DFT results

CuHo3SiSe7 (P63, No. 173) / HSE06 hybrid DFT (remark: 4f levels left out) / calculated least direct gap: 2.63 eV
PuRb4O5 (I4/m, No. 87) / r2SCAN meta-GGA / volume: 23.3 Å³/atom
Hf2N2O(010) slab (P21/m, No. 11), 5.1 Å slab / r2SCAN+rVV10 / surface ionization energy: 4.10 eV
ZrHfO4 (P-4m2, No. 115), Hf-site vacancy (V_Hf) / r2SCAN with HSE06 band edges / unpaired electrons (charge +4): 0.00 / unpaired electrons (charge +3): 1 / unpaired electrons (charge +2): 0.00 / unpaired electrons (charge +1): 1 / unpaired electrons (charge -4): 0.00
stibnite Sb2S3 (Pnma), Cl on S's site, site 4c at 0.38 0.25 0.56 / r2SCAN+rVV10 with HSE06 band edges / zero phonon line (hole capture at charge -1): 1.09 eV / relaxation energy (hole capture at charge -1): 0.71 eV / mean phonon energy (hole capture at charge -1): 11 meV / lower bound on the Huang Rhys factor (hole capture at charge -1): 62.6 / classical barrier to nonradiative capture (hole capture at charge -1): 0.05 eV
As5P3 (P3m1, No. 156), uniaxially strained by +2% along [11-20] / r2SCAN+rVV10 / density of states within about 0.2 eV of the Fermi level: 0.129 states/eV per atom
SnTi2O6 (P-31m, No. 162), interstitial O (O_i) / r2SCAN with HSE06 band edges (remark: further charges may be stable) / transition level above valence band (+2/0): 1.31 eV / transition level below conduction band (+2/0): 2.16 eV / transition level above valence band (0/-2): 2.69 eV / transition level below conduction band (0/-2): 0.78 eV
zincblende ZnSe (F-43m, No. 216), Al–vacancy complex (Al_Zn–V_Se) / HSE06 hybrid DFT / metastable transition level above valence band (+3/+2): 0.84 eV / metastable transition level below conduction band (+3/+2): 1.58 eV / metastable transition level above valence band (+2/+1): 0.66 eV / metastable transition level below conduction band (+2/+1): 1.75 eV
Sn4SrBa3O12 (Pmmm, No. 47) / r2SCAN meta-GGA / energy above hull: 10 meV/atom / cohesive energy: 5.21 eV/atom / density: 6.96 g/cm³ / formation energy with spin-orbit coupling: -2.453 eV/atom
Ca3ScPd4 (P4/mmm) / r2SCAN meta-GGA / elastic constant (C11): 100 GPa / elastic constant (C12): 60.0 GPa / elastic constant (C13): 50.6 GPa / elastic constant (C33): 104 GPa / elastic constant (C44): 28.0 GPa / elastic constant (C66): 29.9 GPa
ZrSe2 (P63mc), electrons / r2SCAN + spin-orbit coupling (remark: The undoped crystal's own electrons and holes change the coefficient by 10 μV/K or more up to 10¹⁸ per cm³ at 600 K and up to 10¹⁹ at 900 K, and the second set's often at heavier doping and lower temperature too. Those values hang on the gap, and on giving electrons and holes the same relaxation time. r2SCAN usually makes a gap too narrow. HSE06 gives these bands a gap of 0.92 eV) / Seebeck coefficient at 300 K (doping 1e+18 per cm³): -669 μV/K / Seebeck coefficient at 300 K (doping 1e+19 per cm³): -470 μV/K / Seebeck coefficient at 300 K (doping 1e+20 per cm³): -273 μV/K / Seebeck coefficient at 300 K (doping 1e+21 per cm³): -87 μV/K
beta-Si3N4, Mg–O complex (Mg_Si–O_i) / PBE0 (remark: Mg_Si–O_i(+1) can rearrange into a lower defect; Mg_Si–O_i(0) can rearrange into a lower defect; Mg_Si–O_i can rearrange into a lower defect) / transition level above valence band (+1/0): 0.69 eV